DFT results

DFT-r2SCAN gives hexagonal MnAl₂Si in P6₃/mmc a cell volume V (8 atoms) of 109.2 Å³. DFT-HSE06 gives cubic PtSe₂ in Fd3̄m a conventional cell volume of 1142 Å³ and a number of atoms in the cell of 48. DFT-PBEsol predicts that orthorhombic Pb₃SnS₄ in Pmn2₁ has a unit cell volume of 406.0 Å³ and a number of atoms in the cell of 16. MACE-MPA-0 (machine-learned potential) gives Ti2TaMo5 in P42/mmc a conventional cell volume of 258.1 Å³ and a number of formula units Z of 2. DFT-PBEsol gives rhombohedral Mg₂SnGeO₆ in R3 a volume of the unit cell (hexagonal axes) of 316.1 Å³ and a number of atoms in the cell of 30. DFT-PBEsol gives TaWAl6 in P4/mmm a volume of the unit cell of 122.0 Å³, a number of formula units Z of 1 and a volume per atom of 15.25 Å³. SevenNet-l3i5 (machine-learned potential) predicts that cubic PdTl₂Cl₆ in Fm3̄m has a volume of the conventional unit cell of 994.3 Å³, a number of atoms in the cell of 36 and a volume per atom of 27.62 Å³. DFT-PBEsol predicts that rhombohedral BaTiO₃ has a volume of the unit cell (hexagonal axes) of 190.4 Å³, a number of atoms in the cell of 15 and a volume per atom of 12.69 Å³. DFT-r2SCAN predicts that orthorhombic Hg₃SnS₄ in Cmmm has a unit cell volume of 344.7 Å³, a number of atoms in the cell of 16 and a volume per atom of 21.54 Å³. vdW-DF3-opt2 gives cubic ZrW₂O₈ in P2₁3 a unit cell volume of 786.7 Å³ and a number of atoms in the cell of 44. DFT-HSE06 predicts that rhombohedral SrPbLa₂CoTe₂O₁₂ in R3 has a conventional cell volume (hexagonal axes, Z = 3) of 755.2 Å³. PET-OMat-S (machine-learned potential) predicts that BaYCu2Ga2 in P-3m1 has a cell volume V (Z = 1) of 138.6 Å³. DFT-r2SCAN gives Na9Ag3Sb4O16 in P2 a volume of the unit cell (Z = 1) of 408.5 Å³. N12 predicts that Cu2SnS3 in Cc has a volume of the unit cell (24 atoms) of 471.8 Å³. PET-MAD-S 1.6 (machine-learned potential) predicts that cubic TaNb₃C₄ in Pm3̄m has a unit-cell volume of 90.29 Å³ and a number of formula units Z of 1. DFT-r2SCAN predicts that Hf3N in P6322 has a cell volume V of 139.0 Å³ and a number of formula units Z of 2. MS2 gives full-Heusler Ni2HfSn in Fm-3m a unit cell volume (16 atoms) of 235.5 Å³. DFT-r2SCAN predicts that orthorhombic La₆Rh₃Au in Amm2 has a unit cell volume (20 atoms) of 537.0 Å³. DFT-r2SCAN predicts that hexagonal Li₄MgGa in P6/mmm has a unit cell volume (Z = 1) of 102.7 Å³. DFT-PBE gives tetragonal Ba₂Mo₃ReP₄ in P4₂/mcm a conventional cell volume (Z = 2) of 418.4 Å³. DFT-PBEsol predicts that In3BN2P2 in P3m1 has a cell volume V of 134.5 Å³ and a number of formula units Z of 1. DFT-r2SCAN gives hexagonal close-packed Na a volume of the unit cell (2 atoms) of 75.56 Å³. PET-OMat-S (machine-learned potential) predicts that orthorhombic BAl₃P₂As₂ in Cmm2 has a unit cell volume (16 atoms) of 313.4 Å³. HSE12 gives monoclinic Y₂Au₂Zn₂Hg in C2/m a conventional cell volume (14 atoms) of 290.4 Å³.